Simulation summary

r2SCAN+U+rVV10 gives SrMn₃Br₈ in R3̄m an electron effective mass in the ab plane of 1.4 m_0.

r2SCAN+SOC gives CoSnAs in Pmn2₁ a m_orb(Co) for M ∥ a of 0.028 Bohr magnetons.

r2SCAN gives YMg₄Cu in Pmma an occupation n_4d per Y atom of 2.6, a mean energy of the filled yttrium 4d states measured from the Fermi level of -1.26 eV, an occupation n_3d per Cu atom of 9.8 and a mean energy of the filled copper 3d states measured from the Fermi level of -3.34 eV.

PBEsol predicts that ordered Cd₀.₈Zn₀.₂S in R3m (remark: without LO-TO splitting) has a maximum zone-center phonon frequency (no LO-TO splitting) of 323 cm-1.

PBEsol predicts that Fe₇Al₁₂ in P1̄ has a maximum magnetic moment on an individual atom of 1.57 Bohr magnetons, a saturation magnetisation μ_0M_s of 0.00 T, a spin polarization ratio at the Fermi energy (absolute value) of 0.00 % and an energy of the lowest non-ferromagnetic order relative to the ferromagnetic state of -4 meV per magnetic atom.

DD-RSH-CAM gives h-BN in P63/mmc (+1% uniaxial strain along [11-20]) a theoretical Eg of 6.54 eV. Experimentally, unstrained BN (hexagonal (α-BN), P63/mmc) has a band gap of 6.0 eV (approximate).

r2SCAN gives CuTaS₂ in P6₃mc a Ta quadrupolar coupling constant CQ (absolute value) of 488 MHz and a frequency of the uppermost Ta NQR line of 105 MHz.

HSE06 predicts that LaCeH2Br4 in P-6m2 has a theoretical Eg of 4.17 eV.

r2SCAN with HSE06 band edges predicts that a substitutional zirconium impurity at the scandium site in SrCuScS₃ in Cmcm (remark: further charges may be stable) has a 0–0 transition energy for hole capture starting from charge state 0 of 1.56 eV, a structural relaxation energy after a defect of charge 0 captures a hole of 0.31 eV, an avg. phonon energy (h⁺ capture at q = 0) of 31 meV, a lower bound on the Huang–Rhys factor S for hole capture in charge state 0 of 9.9, a classical hole capture barrier (q = 0) of 1.26 eV and a luminescence band maximum for radiative capture of a hole by the defect with charge 0 of 1.25 eV.

r2SCAN gives TiFeCoSi in F4̄3m (+1.5% biaxial strain in the (001) plane, other dimensions held) a minimum optical phonon frequency ω_min at the Γ point (imaginary modes negative) of 237.5 cm-1.

r2SCAN predicts that MgAg₅Ga₆ in C2/m has an E_f of 0.01 eV/atom.

r2SCAN gives Ba2Cu2Se3 in C2 a V/N of 30.7 Å³ per atom.

r2SCAN gives the Be 1s core level of orthorhombic beryllium silicon nitride in Pna2₁ (reference: beryllium, in space group 194) a binding energy EB (E_VBM = 0) of 110.40 eV, a XPS binding energy shift of -1.40 eV, an initial-state BE shift of -3.13 eV and a core-hole screening contribution to the binding energy shift of 1.73 eV.

r2SCAN gives CoPd₅(131) in Cmmm (CoPd₅ termination above CoPd₅) a μ_loc (topmost Pd atoms) of 0.29 Bohr magnetons and a μ_loc (topmost Co atoms) of 2.39 Bohr magnetons.

r2SCAN+rVV10 predicts that NaPaSe₂S in Cmcm has an E_f of -1.55 eV/atom.

r2SCAN predicts that Ca₂Ag₅Ga₂ in P4/mmm has an E_f of -0.23 eV/atom.

r2SCAN gives CeCoC₂ in Cc a single-crystal elastic constant C44 of 67.4 GPa, a single-crystal elastic constant C55 of 68.5 GPa, a single-crystal elastic constant C66 of 90.3 GPa, a single-crystal elastic constant C15 of 8.9 GPa, a single-crystal elastic constant C25 of 0.5 GPa and a single-crystal elastic constant C35 of 9.5 GPa.

RPA+ on r2SCAN's orbitals gives vacancy-assisted diffusion of substitutional arsenic on carbon sites in carbon (diamond-cubic, singly negative) (remark: r2SCAN's barrier changed by -0.77 eV from the smaller supercell to the larger, so it may not be converged in the cell's size; r2SCAN's own value at that k-point differs by 0.66 eV from that with the cell's usual sampling, so the defect's levels disperse or its state differs; this method missed its lab check) a 3D migration barrier of 8.60 eV.

r2SCAN predicts that Sm₃MnGaS₇ in P6₃ has a F_vib(50 K) of 35 meV per atom, a F_vib(100 K) of 32 meV per atom, a F_vib(200 K) of 15 meV per atom, a F_vib(298 K) of -13 meV per atom, a F_vib(600 K) of -140 meV per atom and a F_vib(1000 K) of -367 meV per atom.

HSE06+D3(BJ) predicts that As substituting for S (site 5 of 5) in Zr4S5SeTe2 in Pm (1 in 15) has a density of electronic states g(E) within roughly 0.4 eV on either side of the Fermi level of 0.105 states/eV per atom.

r2SCAN+rVV10 predicts that Ba2ZnTeSe5 in Cmc21 has an energy above hull (E_hull) of 38 meV per atom, an E_coh of 3.72 eV/atom, a crystallographic density Dx of 5.54 g/cm^3 and a formation energy with SOC of -1.253 eV/atom.

HSE06 predicts that Rb₃PbMn₂Br₉ in P3̄m1 has a theoretical direct band gap of 4.02 eV and a bandgap calculated with spin–orbit coupling (SOC) of 3.14 eV.

r2SCAN predicts that lead diselenide in Fm3̄m has a density of electronic states g(E) within roughly 0.2 eV on either side of the Fermi level of 1.368 states/eV per atom and an average Fermi velocity of 3.741 10⁵ m/s.

r2SCAN predicts that Ti₃Fe₂Co in P3̄m1 has a density of states at the Fermi level of 0.40 per eV per atom.